Computed values

film of cubic BeSe(111)A on rhombohedral YOF(0001)
functional: r2SCAN+rVV10
work of separation per unit area: 1.03 J/m²
shortest interatomic distance across the interface: 1.64 Å
dipole potential step across the interface: 1.45 eV

Pna21 ZnGeN2(010) on P-4m2 InGaP2(112) [zincblende (110)]
functional: r2SCAN+rVV10
work of separation per unit area: 1.51 J/m²
shortest interatomic distance across the interface: 1.72 Å
dipole potential step across the interface: 0.12 eV

film of monoclinic In$_6$S$_7$(001) on orthorhombic MoO$_3$(100)
functional: r2SCAN+rVV10
work of separation per unit area: 0.29 J/m²
shortest interatomic distance across the interface: 2.33 Å
dipole potential step across the interface: -1.23 eV

film of tetragonal CuInS$_2$(110) on monoclinic LaTaO$_4$(100)
functional: r2SCAN+rVV10
work of separation per unit area: 0.906 J/m²
shortest interatomic distance across the interface: 2.06 Å
dipole potential step across the interface: 1.62 eV

film of tetragonal BaMoO$_4$(101) on rhombohedral InSe(0001)
functional: r2SCAN+rVV10
work of separation per unit area: 0.23 J/m²
shortest interatomic distance across the interface: 3.15 Å
dipole potential step across the interface: -0.26 eV

film of cubic LaRu$_2$(110) on mullite-type Bi$_2$Al$_4$O$_9$(010)
functional: r2SCAN+rVV10
remark: this method failed a lab check: work of separation
work of separation per unit area: 2.60 J/m²

film of hexagonal MoS$_2$(0001) on cubic CdSe(111)A
functional: r2SCAN+rVV10
work of separation per unit area: 0.33 J/m²
shortest interatomic distance across the interface: 3.11 Å
dipole potential step across the interface: -0.11 eV

film of rhombohedral NiS(02$\bar{2}$1) on cubic Fe$_4$N(110)
functional: r2SCAN+rVV10
work of separation per unit area: 2.56 J/m²
shortest interatomic distance across the interface: 2.25 Å
work function of the film minus that of the substrate: 1.33 eV

film of monoclinic ScAl$_3$N$_4$(010) [wurtzite (11-20)] on monoclinic Ta$_2$O$_5$(100)
functional: r2SCAN+rVV10
work of separation per unit area: 2.67 J/m²
shortest interatomic distance across the interface: 1.84 Å
dipole potential step across the interface: -2.19 eV

film of orthorhombic ZnSiN$_2$(100) on hexagonal AlN(10$\bar{1}$0)
functional: r2SCAN+rVV10
work of separation per unit area: 4.77 J/m²
shortest interatomic distance across the interface: 1.78 Å
dipole potential step across the interface: 0.767 eV

Pnma ScAlO3(100) on F-43m InP(110)
functional: r2SCAN+rVV10
work of separation per unit area: 0.61 J/m²
shortest interatomic distance across the interface: 1.69 Å
dipole potential step across the interface: -0.88 eV

rock salt-type NaCl(001)–Pd(001) interface
functional: r2SCAN+rVV10
remark: this method failed a lab check: a work of adhesion's change between two substrates
interface separation energy: 0.63 J/m²
work of adhesion (capped at twice the metal surface energy): 0.63 J/m²
contact angle (CA): 134 °